formula; symmetry; functional; result
TaNiGa; I4mm, #107; PET-OMat-S (machine-learned potential); "cell volume V 85.85 Å³; number of atoms in the cell 6"
YCoAl2; Cmcm, #63; hybrid DFT (HSE06); "cell volume V 280.3 Å³; number of atoms in the cell 16"
Mo2PtS6; P-3m1; r2SCAN+rVV10; cell volume V (9 atoms) 166.2 Å³
KFe2F6; P4/mmm, #123; r2SCAN+U; cell volume V (9 atoms) 127.4 Å³
TaWMo; Fmm2, #42; PET-OMat-S (machine-learned potential); cell volume V (Z = 4) 199.7 Å³
Ca2Pd4Ge3Sb; P-4m2, #115; DFT (r2SCAN); cell volume V (10 atoms) 197.9 Å³
Ti2TaMoSe8; Cm; r2SCAN+rVV10; "cell volume V 527.1 Å³; number of formula units Z 2"
Mg2Y3Lu; P4/mmm, #123; rMS-RPBEl; "cell volume V (6 atoms) 176.0 Å³; volume per atom 29.34 Å³"
Co2AlSi; Fm-3m, #225; DFT (r2SCAN); cell volume V (16 atoms) 172.8 Å³
Nb3MoN4; P-6m2, #187; PET-OMat-S (machine-learned potential); "cell volume V 86.96 Å³; number of formula units Z 1"
In2CdF4; I4/mmm, #139; vdW-DF-cx; "cell volume V 237.6 Å³; number of formula units Z 2"
Hf5C5O2; C2/m; SevenNet-0 (machine-learned potential); cell volume V (Z = 2) 290.8 Å³
C29H32N4O4; I-4, #82; r2SCAN+rVV10; "cell volume V 1276 Å³; number of atoms in the cell 138"
Sc6RuP2; P-62m, #189; N12; "cell volume V 163.3 Å³; number of atoms in the cell 9"
Ra2GeS4; Pnma, #62; r2SCAN+rVV10; "cell volume V 789.3 Å³; number of formula units Z 4"
tungstia; P6mm, #183; r2SCAN+U; "cell volume V 182.0 Å³; number of atoms in the cell 12"
Na2SrGeS4; R3c; vdW-DF-cx; "cell volume V (hexagonal axes) 3324 Å³; number of atoms in the cell 144"
Sc2Sb2Se3Te3; R3m, #160; DFT (LDA); cell volume V (hexagonal axes, 30 atoms) 795.4 Å³
LaCa4Mg; P4/mmm; hybrid DFT (HSE06); "cell volume V (Z = 1) 235.1 Å³; volume per atom 39.19 Å³"
Ba2ScGaO5; Imma, #74; DFT (r2SCAN); "cell volume V (Z = 4) 549.7 Å³; volume per atom 15.27 Å³"
Ta3IrNi2; P4/mmm, #123; DFT (r2SCAN); cell volume V (6 atoms) 88.19 Å³
AgAl; P213; DFT (PBE); cell volume V (8 atoms) 136.9 Å³
Ti4CN; I-4m2, #119; PET-OMAD-S (machine-learned potential); cell volume V (12 atoms) 152.9 Å³
ZrVCu2Pb4; P4mm, #99; BLYP; "cell volume V 189.9 Å³; number of formula units Z 1"